Crystal; Symmetry; Case; Theory; Remark; Result
CsEuAsS3; P21/c; -; r2SCAN+rVV10; -; ΔE_f -1.38 eV/atom
amorphous P12Se88; -; -; r2SCAN; a learned potential made the glass; dielectric constant κ (static) 8.642
SrMgB2O5; P21/c; nitrogen-on-oxygen substitution, 4e site (0.28, 0.08, 0.55); HSE06; -; "trap level E_t − E_v (0/+1) 0.87 eV; trap depth E_c − E_t (0/+1) 5.75 eV; trap level E_t − E_v (−1/0) 2.40 eV; trap depth E_c − E_t (−1/0) 4.22 eV"
Mn3FeTe6; R3; -; r2SCAN; -; "slope of ln(magnetic moment) vs. ln(volume) 0.65; inverse volume compressibility 45.7 GPa"
C20H28Br2O4; P21/c; -; SCAN+rVV10; -; calculated VBM–CBM gap 4.17 eV
Ca3UO6; R-3; conduction electrons; r2SCAN + SOC; The electrons are so heavy that they may hop rather than move in bands, which the calculation assumes; "maximum power factor per unit relaxation time (PF/τ) at 300 K 0.38 ×10¹⁰ W/(m K² s); maximum power factor per unit relaxation time (PF/τ) at 600 K 0.20 ×10¹⁰ W/(m K² s); maximum power factor per unit relaxation time (PF/τ) at 900 K 0.13 ×10¹⁰ W/(m K² s)"
TiW3(PO4)6; P1; -; r2SCAN+U; -; "electron occupation of the 3d subshell per titanium atom 1.9; centre of gravity of the occupied Ti 3d states with respect to the top of the valence band -5.72 eV; electron occupation of the 5d subshell per tungsten atom 3.3; centre of gravity of the occupied W 5d states with respect to the top of the valence band -5.19 eV; electron occupation of the 3p subshell per phosphorus atom 1.0; centre of gravity of the occupied P 3p states with respect to the top of the valence band -7.12 eV"
Zr4MoGa; P4/mcc; -; PBEsol; -; ΔE_f -0.20 eV/atom
HgGa4As4S; R3m; -; PET-OMAD-S (machine-learned potential); -; average volume per atom 23.2 A^3/atom
YRhPdGe2; P4/nmm; -; r2SCAN; -; "magnitude of e²qQ/h at the Pd site 30.9 MHz; highest NQR transition frequency for Pd 9.28 MHz"
C15H10N4O2; P-1; -; HSE06; -; calculated VBM–CBM gap 3.76 eV
gold(111)–ML tin monoxide interface; -; -; r2SCAN+rVV10 with HSE06 band edges; this method failed a lab check: a barrier's change between two contacts, against spectra; "electron barrier height 1.461 eV; hole barrier height 2.528 eV"
USbSe; P4/nmm; -; r2SCAN+rVV10; -; "PDOS(E_F) of uranium 6d orbitals per eV per atom of U 0.10; PDOS(E_F) of uranium 5f orbitals per eV per atom of U 1.26; PDOS(E_F) of antimony 5s orbitals per eV per atom of Sb 0.043; PDOS(E_F) of antimony 5p orbitals per eV per atom of Sb 0.24; PDOS(E_F) of selenium 4p orbitals per eV per atom of Se 0.047"
B2CS; I-42d; conduction electrons; HSE06 + SOC; -; "maximum power factor per unit relaxation time (PF/τ) at 300 K 8.1 ×10¹⁰ W/(m K² s); maximum power factor per unit relaxation time (PF/τ) at 600 K 24 ×10¹⁰ W/(m K² s); maximum power factor per unit relaxation time (PF/τ) at 900 K 42 ×10¹⁰ W/(m K² s)"
TmCo2B2C; I4/mmm; -; r2SCAN; -; "avg. Bader vol. (Tm) 12.9 Å³; avg. Bader vol. (Co) 11.6 Å³; avg. Bader vol. (B) 6.7 Å³; avg. Bader vol. (C) 13.5 Å³"
Pd4Bi3; I4/mmm; neutral interstitial carbon, Pd-rich environment, 35 atoms per supercell; PBEsol; doubtful; defect formation energy 3.97 eV
Ce2PO2; P-3m1; -; r2SCAN; -; "closest Ce–O contact distance 2.36 Å; closest Ce–P contact distance 2.95 Å"
ordered CdTe0.25Se0.5S0.25; I-42m; vacant cadmium site; r2SCAN+rVV10 with HSE06 band edges; -; "unpaired-electron count n_unp at a net charge of +2 0.00; unpaired-electron count n_unp at a net charge of 0 0.00; unpaired-electron count n_unp at a net charge of -1 1; unpaired-electron count n_unp at a net charge of -2 0.00"
ScHfMn4; F-43m; -; r2SCAN; -; "PDOS(E_F) of scandium 3d orbitals per eV per atom of Sc 0.60; PDOS(E_F) of hafnium 5d orbitals per eV per atom of Hf 0.67; PDOS(E_F) of manganese 3d orbitals per eV per atom of Mn 0.44"
CuReF6; Cc; -; r2SCAN; -; "convex hull distance ΔE_hull 0.0 meV per atom; cohesive energy E_c 4.23 eV/atom; mass density 6.02 g/cm^3; formation energy per atom including spin-orbit coupling -2.130 eV/atom"
PtAu; R-3m; -; PBEsol; -; frequency of the lowest Γ-point optical mode (negative values denote imaginary frequencies) 68.81 cm-1
ThNBr; P4/nmm; interstitial N, in the growth that favours it most; r2SCAN+rVV10 with HSE06 band edges; further charges may be stable; formation energy with the Fermi level at midgap 3.77 eV
BaAl2HfO6; P4/mmm; -; GW (G0W0@r2SCAN); -; calculated minimum direct band gap 4.225 eV
Mg0.9375Cd0.0625Se/indium arsenide on a (110) InAs substrate; -; -; HSE06 + SOC; -; "valence band lineup (first layer measured from the second layer) -1.62 eV; calculated E_g(first layer) 3.06 eV; calculated E_g(second layer) 0.300 eV"
AlInAs2(001) [zincblende (100)]/Ba3TiS5(001) stack; -; -; r2SCAN+rVV10 with HSE06 band edges; -; "valence band lineup (film measured from the substrate) -0.23 eV; conduction band lineup (film measured from the substrate) -1.03 eV"
La4YBi5; I4/m; -; r2SCAN+rVV10; -; average volume per atom 35.3 A^3/atom
zircon-type ZrSiO4; -; nitrogen-on-oxygen substitution; HSE06; -; "no-phonon line energy for electron trapping by the defect in charge state 0 3.96 eV; reorganization energy for electron capture by the q = 0 defect 1.33 eV; mean phonon energy of the q → q − 1 electron-capture transition with q = 0 71 meV; lower bound on the Huang–Rhys factor S for electron capture in charge state 0 18.9; classical barrier height E_b for radiationless electron capture at defect charge 0 1.29 eV; emission maximum assuming radiative electron capture by a center of charge 0 2.63 eV"
NbRuRhPt; Pmmm; -; PET-OMat-S (machine-learned potential); -; bulk modulus 257 GPa
spinel MnCr2S4; -; -; B3LYP; -; calculated direct gap E_g^dir 2.86 eV
Hf2Ga3; P4/m; -; r2SCAN; -; "reflectivity (450 nm) 54 %; reflectivity (550 nm) 52 %; reflectivity (633 nm) 52 %; reflectivity (650 nm) 52 %"
CoGaAl2; Cmcm; -2% (010) biaxial strain; PBEsol+DMFT; -; "maximum dynamically screened moment of a d shell in the paramagnetic state 0.142 μ_B; maximum short-time (τ = 0) d-shell moment 1.315 μ_B; quasiparticle mass enhancement 1.248"
ordered In0.75Ga0.25Te0.25Se0.25S0.5; Cm; -; r2SCAN+D3(BJ); -; "mass density 4.949 g/cm^3; average distance from each atom to its closest neighbor 2.512 Å; cell parameter a 17.02 Å; lattice parameter b 3.974 Å; lattice parameter c 6.838 Å; ∠(a, c) of the conventional cell 96.56 °"